{"compound": "TaNb14Ru", "space_group": "P4/mmm", "method": "DFT-r2SCAN", "ε2^inter(0.5 eV)": 76, "ε2^inter(0.75 eV)": 33, "ε2^inter(1 eV)": 19, "ε2^inter(1.25 eV)": 19, "ε2^inter(1.5 eV)": 25, "ε2^inter(2 eV)": 25}
{"compound": "amorphous 52.7Al2O3·38.2HfO2·9.2SiO2", "method": "r2SCAN+rVV10", "remark": "a learned potential made the glass", "material density [g/cm3]": 5.107, "modulus of elasticity in tension [GPa]": 151.786, "mean coordination of the cations": 5.093, "mean nearest-neighbour bond distance [Å]": 1.903, "energy of formation from the elements [eV per atom]": -3.341}
{"compound": "CaIrPtGe2", "space_group": "I-4m2", "method": "DFT-r2SCAN", "abs(CQ) for Ge [MHz]": 15.9, "maximum germanium nuclear quadrupole resonance (NQR) frequency [MHz]": 2.62}
{"compound": "Al3B4N7", "space_group": "R3m", "method": "DFT-PBEsol", "harmonic average of the effective mass of holes over crystal directions [m_0]": 0.955}